Calculated properties

Task: estimate the DFT (r2SCAN) result for monoclinic antimony(III) sulfate (Sb2(SO4)3) (space group P21/c).
Answer: energy above hull (E_hull) 6 meV atom⁻¹, cohesive energy 4.20 eV per atom, density ρ 3.48 g cm⁻³ and ΔE_f with SOC -1.372 eV per atom
Measurements on it find a formation enthalpy of -2402.5 kJ/mol (298 K).

Task: estimate the r2SCAN+U+rVV10 result for monoclinic Ra2CuBr6 (space group P21/c).
Answer: energy above hull (E_hull) 19 meV atom⁻¹, density ρ 5.55 g cm⁻³ and ΔE_f with SOC -1.800 eV per atom

Q: What does DFT (r2SCAN) give for monoclinic LaUO2(CN2) (space group Cm)?
A: The energy above hull (E_hull) is 178 meV atom⁻¹, the cohesive energy is 6.72 eV per atom, the density ρ is 6.62 g cm⁻³ and the ΔE_f with SOC is -2.102 eV per atom.

Q: What does DFT (r2SCAN) give for orthorhombic CeSi3N5 (space group P212121)?
A: The energy above hull (E_hull) is 0.0 meV atom⁻¹, the cohesive energy is 6.11 eV per atom and the density ρ is 4.63 g cm⁻³.

Task: estimate the r2SCAN+rVV10 result for Rb2Ra2O3 (space group C2/m).
Answer: energy above hull (E_hull) 34 meV atom⁻¹, cohesive energy 3.87 eV per atom, density ρ 6.03 g cm⁻³ and ΔE_f with SOC -1.944 eV per atom

Task: estimate the r2SCAN+U result for BaYMnO4 (space group Pnma).
Answer: energy above hull (E_hull) 0.0 meV atom⁻¹ and density ρ 5.97 g cm⁻³

Task: estimate the DFT (r2SCAN) result for monoclinic AmTiO3Cl (space group C2/m).
Answer: energy above hull (E_hull) 0.0 meV atom⁻¹, cohesive energy 5.96 eV per atom, density ρ 6.61 g cm⁻³ and ΔE_f with SOC -3.184 eV per atom

Task: estimate the r2SCAN+U result for triclinic SrCaCo(PO4)2 (space group P-1).
Answer: energy above hull (E_hull) 18 meV atom⁻¹ and density ρ 3.81 g cm⁻³

Task: estimate the DFT (r2SCAN) result for orthorhombic BVO.
Answer: energy above hull (E_hull) 8 meV atom⁻¹, cohesive energy 5.16 eV per atom, density ρ 6.74 g cm⁻³ and ΔE_f with SOC -2.018 eV per atom
In experiments on it, the density is 6.63 g/cm³ (pucherite, calculated from unit cell, X-ray).

Q: What does DFT (r2SCAN) give for half-Heusler GdPtSb?
A: The energy above hull (E_hull) is 0.0 meV atom⁻¹, the cohesive energy is 5.38 eV per atom, the density ρ is 10.81 g cm⁻³ and the ΔE_f with SOC is -1.282 eV per atom.

Task: estimate the r2SCAN+U result for tetragonal AcMn2PaO8 (space group I-4).
Answer: energy above hull (E_hull) 203 meV atom⁻¹, density ρ 7.17 g cm⁻³ and ΔE_f with SOC -2.743 eV per atom

Task: estimate the DFT (r2SCAN) result for CaHfZn (space group P4/nmm).
Answer: energy above hull (E_hull) 67 meV atom⁻¹, cohesive energy 3.43 eV per atom, density ρ 6.54 g cm⁻³ and ΔE_f with SOC -0.121 eV per atom

Task: estimate the r2SCAN+rVV10 result for monoclinic Cs2NpPuSe4 (space group P2/m).
Answer: energy above hull (E_hull) 0.0 meV atom⁻¹, cohesive energy 4.44 eV per atom and density ρ 6.52 g cm⁻³

Q: What does DFT (r2SCAN) give for tetragonal Na3PdH5 (space group P4/mbm)?
A: The energy above hull (E_hull) is 18 meV atom⁻¹, the cohesive energy is 2.40 eV per atom and the density ρ is 2.74 g cm⁻³.

Q: What does r2SCAN+U give for HgNiPuO6 (space group C2/c)?
A: The energy above hull (E_hull) is 180 meV atom⁻¹ and the density ρ is 8.00 g cm⁻³.

Task: estimate the r2SCAN+rVV10 result for monoclinic Na2TlIn3I6 (space group C2/m).
Answer: energy above hull (E_hull) 47 meV atom⁻¹, cohesive energy 2.60 eV per atom, density ρ 4.87 g cm⁻³ and ΔE_f with SOC -0.799 eV per atom

Task: estimate the r2SCAN+rVV10 result for orthorhombic LaAgSnSe3 (space group Pnma).
Answer: energy above hull (E_hull) 96 meV atom⁻¹, cohesive energy 4.27 eV per atom, density ρ 6.38 g cm⁻³ and ΔE_f with SOC -1.100 eV per atom

Task: estimate the r2SCAN+U result for NiNpSn2O8 (space group Cmmm).
Answer: energy above hull (E_hull) 47 meV atom⁻¹, density ρ 7.38 g cm⁻³ and ΔE_f with SOC -2.202 eV per atom

Task: estimate the r2SCAN+rVV10 result for monoclinic vanadium(V) oxide (V2O5) (space group P21/c).
Answer: energy above hull (E_hull) 63 meV atom⁻¹, cohesive energy 5.89 eV per atom and density ρ 3.08 g cm⁻³
Experimentally, V2O5 (Pmmn) has a cohesive energy of 5.6292 eV per atom (0 K). Experimentally, V2O5 (rhombic, Pmmn) has a density of 3.357 g/cm³ (291 K).

Q: What does r2SCAN+rVV10 give for orthorhombic CsRbPtTe2 (space group Imm2)?
A: The energy above hull (E_hull) is 7 meV atom⁻¹, the cohesive energy is 3.50 eV per atom, the density ρ is 6.16 g cm⁻³ and the ΔE_f with SOC is -0.932 eV per atom.

Q: What does r2SCAN+rVV10 give for trigonal BaTaNbS6 (space group P3)?
A: The energy above hull (E_hull) is 69 meV atom⁻¹, the cohesive energy is 5.35 eV per atom, the density ρ is 4.57 g cm⁻³ and the ΔE_f with SOC is -1.376 eV per atom.

Task: estimate the r2SCAN+U result for NiCr3O6 (space group R3).
Answer: energy above hull (E_hull) 28 meV atom⁻¹ and density ρ 5.36 g cm⁻³

Task: estimate the r2SCAN+rVV10 result for monoclinic Rb2SrUS4 (space group P2/m).
Answer: energy above hull (E_hull) 0.0 meV atom⁻¹, cohesive energy 4.65 eV per atom and density ρ 4.43 g cm⁻³

Q: What does r2SCAN+rVV10 give for monoclinic ordered Cs1.5K0.5ThS3 (space group C2/m)?
A: The energy above hull (E_hull) is 14 meV atom⁻¹, the cohesive energy is 4.81 eV per atom, the density ρ is 4.66 g cm⁻³ and the ΔE_f with SOC is -1.937 eV per atom.